crystal  symmetry  system  method  remark  result  measured
orthorhombic AgMnTiS4  Imma  -  r²SCAN  -  calculated whole band gap of the insulating spin 0.33 eV  -
cubic Ta2CrFe  Fm-3m  biaxially strained by +2% in the (001) plane  PBEsol  without LO-TO splitting  top optical phonon 293 cm-1  -
Ba2Sb2O2Se3  C2/m  -  HSE06  -  calculated least direct gap 1.45 eV; calculated band gap with spin-orbit coupling 1.38 eV; calculated least direct gap with spin-orbit coupling 1.38 eV  -
rhombohedral Zr8ZnO9  R3  well-separated dopants  PBEsol  -  density of states within about 0.4 eV of the Fermi level 0.365 states/eV per atom  -
orthorhombic TaTiCo2Pt2Al2  Pmm2  superlattice with 1/1 periodicity  MACE-MPA-0 (machine-learned potential)  -  bulk modulus 203 GPa  -
rhombohedral ordered In0.5Ga0.5I  R-3m  -  r2SCAN+rVV10  -  energy of formation -0.4 eV/atom  -
orthorhombic EuIr2Ge2  Fmmm  -  HSE06  -  calculated band gap 0.0 eV  -
sinoite (Si2ON2)  -  positive charge carriers (holes)  HSE06 with spin–orbit coupling  -  highest power factor over relaxation time (300 K) 7.9 ×10¹⁰ W/(m K² s); highest power factor over relaxation time (600 K) 23 ×10¹⁰ W/(m K² s); highest power factor over relaxation time (900 K) 36 ×10¹⁰ W/(m K² s)  -
TiTaWRu  P4mm  -  PBEsol  -  lowest optical phonon at the zone centre (negative if imaginary) 124.9 cm⁻¹; resistivity from phonons at 300 K (in the basal plane) 9.098 μΩ cm; resistivity from phonons at 300 K (along c) 12.54 μΩ cm; electron-phonon coupling constant λ 0.350; electrons' mean free path at 300 K 11.24 nm  -
tetragonal AgCu2MnSe4(101)  I-42m  half a layer of Ag termination above Se  r²SCAN  -  work function 5.6 eV  -
tetragonal Ga2SbTe4  P4/nnc  -  r2SCAN+rVV10  -  electron density of states mass 0.42 m_e; effective density of conduction states at 300 K 6.9e+18 per cm³; distance to the next conduction band 0.00 eV; hole mass 0.55 m_e; hole density of states mass 1.2 m_e; effective density of valence states at 300 K 3.1e+19 per cm³  -
rhombohedral AgAsSe2  R-3m  geometry: r2SCAN  PBE0  -  calculated least direct gap 1.74 eV  AgAsSe2 (rocksalt (B1), Fm-3m): band gap = 0.9 eV
amorphous Sb26Te74  -  -  r2SCAN+rVV10  a learned potential made the glass  density 5.91 g/cm³  -
AgMgPt2O6  Cmmm  -  r²SCAN  -  elastic constant (C11) 317 GPa; elastic constant (C12) 131 GPa; elastic constant (C13) 111 GPa; elastic constant (C22) 290 GPa; elastic constant (C23) 116 GPa; elastic constant (C33) 350 GPa  -
tetragonal Zr4AuZn  P4/mmm  -  r²SCAN  -  volume 21 Å³/atom  -
cubic Sn6SiO8(100)  F-43m  2 O termination above 4 Sn, from the bulk band edges  HSE06  -  surface electron affinity 4.0 eV  -
orthorhombic LiY2Ti2O5S2  Immm  -  r²SCAN  -  states at the Fermi level 0.15 per eV per atom  -
C6H6KNaO7  P-1  -  r2SCAN+rVV10  -  electron mass (at 15° from b) 6.5 m_e; electron mass (at 11° from the normal to the bc plane) 18 m_e; electron mass (at 12° from the normal to the ab plane) 35 m_e  -
CdI2-type SiS2  P-3m1  +1% uniaxial strain along [11-20], other dimensions held  rVV10  -  lowest optical phonon at the zone centre (negative if imaginary) 219.4 cm⁻¹  -
cubic Na3TeF  Pm-3m  [111] axis strained uniaxially by +3.6%  HSE06  -  calculated band gap 3.1 eV  -
trigonal CdIr2Sn2  P-3m1  biaxially strained by +3% in the (0001) plane  PBEsol  without LO-TO splitting  top optical phonon 213 cm-1  -
orthorhombic Sr2Rh2ZnIn  Ibam  -  r²SCAN  -  quadrupole coupling size (In) 38.8 MHz; highest NQR line (In) 6.30 MHz  -
monoclinic CaV4O8  C2/m  -  r2SCAN+U  -  elastic constant (C11) 233 GPa; elastic constant (C12) 79.5 GPa; elastic constant (C13) 34.6 GPa; elastic constant (C22) 204 GPa; elastic constant (C23) 34.4 GPa; elastic constant (C33) 116 GPa  -
amorphous In2O3  -  Y on In's site  HSE06  this method failed its lab check; a learned potential made the glass; the carrier often lies away from the defect  standard deviation over sites of the transition level above valence band (+1/0) 0.19 eV  -